Calculations on CHfN3Sc2Ta (P4mm) (spin-orbit: if heavy) with the Boltzmann equation for a metal (r2SCAN, scaled by Ziman's formula, with PBEsol's spin-orbit correction) yield a ρ_ph(77 K) from Ziman's formula (r2SCAN, with any SOC correction) of 3.20 uOhm cm. Calculations on SbSc2Te (R-3m) (spin-orbit: if heavy) with the Boltzmann equation for a metal (r2SCAN, scaled by Ziman's formula, with PBEsol's spin-orbit correction) yield a ρ_ph(77 K) from Ziman's formula (r2SCAN, with any SOC correction) of 3.74 uOhm cm. Calculations on B6TaV3 (Amm2) (spin-orbit: if heavy) with the Boltzmann equation for a metal (r2SCAN, scaled by Ziman's formula, with PBEsol's spin-orbit correction) yield a ρ_ph(77 K) from Ziman's formula (r2SCAN, with any SOC correction) of 0.87 uOhm cm.